DFT (PBEsol) predicts that alpha-MoB2 (P6/mmm) has a ΔE$_f$ of -0.34 eV/atom. In the lab, it shows a formation enthalpy of -96.3 kJ/mol (hexagonal, 298 K).
DFT (r2SCAN) gives trigonal CmCuZnP$_2$ (P3m1) a ΔE$_f$ of -0.85 eV/atom.
DFT (r2SCAN) gives trigonal Cu$_7$Sn$_6$Bi$_2$ (P$\bar{3}$m1) a ΔE$_f$ of 0.05 eV/atom.
r2SCAN+U gives LiMg7V15AsO32 (P1) a ΔE$_f$ of -2.60 eV/atom.
DFT (r2SCAN) predicts that tetragonal Mo$_2$Ru$_3$Al (P4/mmm) has a ΔE$_f$ of -0.21 eV/atom.
r2SCAN+rVV10 predicts that PdGaF7 (C2221) has a ΔE$_f$ of -2.03 eV/atom.
hybrid DFT (HSE06) predicts that Sr3Mg2Zn7 (C2/m) (remark: doubtful: it includes the strain energy of another functional's geometry) has a ΔE$_f$ of -0.15 eV/atom.
HSEsol gives monoclinic Pb$_7$Ga$_{16}$SnTe$_{16}$Se$_{16}$ (C2) a ΔE$_f$ of -0.53 eV/atom.
r2SCAN+U gives monoclinic Zn$_2$FeScO$_5$ (Pc) a ΔE$_f$ of -2.31 eV/atom.
r2SCAN+rVV10 gives NaAuGa2Te4 (I-4) a ΔE$_f$ of -0.41 eV/atom.
mBEEF predicts that LaCaPO (R-3m) (remark: doubtful: it includes the strain energy of another functional's geometry) has a ΔE$_f$ of -2.29 eV/atom.
hybrid DFT (HSE06) predicts that orthorhombic SbGaAlAs$_3$ (C222$_1$) has a ΔE$_f$ of -0.13 eV/atom.
DFT (PBEsol) predicts that tetragonal YPd$_5$Ga (P4/mmm) has a ΔE$_f$ of -0.70 eV/atom.
DFT (PBEsol) gives cubic Zr$_3$Ga (Pm$\bar{3}$m) a ΔE$_f$ of -0.38 eV/atom.
revTPSS gives stannite-type Cu$_2$CoSnSe$_4$ (remark: doubtful: it includes the strain energy of another functional's geometry) a ΔE$_f$ of -0.15 eV/atom.
DFT (r2SCAN) gives trigonal Sr$_2$LaRu$_3$O$_9$ (P$\bar{3}$m1) a ΔE$_f$ of -2.12 eV/atom.
r2SCAN+U predicts that CdCoSnO4 (Imma) has a ΔE$_f$ of -1.60 eV/atom.
DFT (r2SCAN) predicts that monoclinic SrAsO$_3$ (Cm) has a ΔE$_f$ of -2.20 eV/atom.
DFT (r2SCAN) gives hexagonal TmPdIn (P$\bar{6}$2m) a ΔE$_f$ of -0.91 eV/atom.
SCAN gives hexagonal ZrNiCuAl (P$\bar{6}$m2) (remark: doubtful: it includes the strain energy of another functional's geometry) a ΔE$_f$ of -0.60 eV/atom.
r2SCAN+rVV10 predicts that monoclinic CHLiO$_2$ (C2/c) has a ΔE$_f$ of -1.42 eV/atom.
DFT (r2SCAN) predicts that tetragonal MnFe$_3$Te$_4$ (P$\bar{4}$2m) has a ΔE$_f$ of -0.13 eV/atom.
r2SCAN+U predicts that monoclinic Ba$_2$CoO$_4$ (P2$_1$/c) has a ΔE$_f$ of -2.26 eV/atom.
DFT (PBEsol) gives Hf3ZnO (Cmcm) a ΔE$_f$ of -1.19 eV/atom.
DFT (r2SCAN) gives rhombohedral Rh$_3$IrB$_3$ (R$\bar{3}$) a ΔE$_f$ of -0.31 eV/atom.
DFT (r2SCAN) gives tetragonal Ti$_3$Rh$_2$Zn (P4/mmm) a ΔE$_f$ of -0.60 eV/atom.
DFT (r2SCAN) gives rhombohedral Ag$_6$SnF$_{12}$ (R$\bar{3}$) a ΔE$_f$ of -1.65 eV/atom.
DFT (r2SCAN) predicts that inverse Heusler Fe$_2$CoSi has a ΔE$_f$ of -0.32 eV/atom.
hybrid DFT (HSE06) gives Hf2Mo (C2/m) (remark: doubtful: it includes the strain energy of another functional's geometry) a ΔE$_f$ of -0.02 eV/atom.
r2SCAN+rVV10 predicts that Hg2TeO4 (C2/c) has a ΔE$_f$ of -0.77 eV/atom.
HSE06+D3 predicts that LuBiTe3 (R3m) has a ΔE$_f$ of -0.89 eV/atom.
SCAN+rVV10 predicts that tetragonal BaPdIrSi$_2$ (I$\bar{4}$m2) has a ΔE$_f$ of -0.76 eV/atom.